{"compound": "tetragonal Ti2RuRh", "space_group": "P4/mmm, #123", "method": "r2SCAN", "E_hull [meV per atom]": 22, "cohesive energy [eV/atom]": 6.08, "Fermi-level density of states [per eV per atom]": 0.69, "Sommerfeld parameter γ from the bare DOS at E_F [mJ/(mol K²)]": 6.48, "calculated density [g/cm³]": 8.55}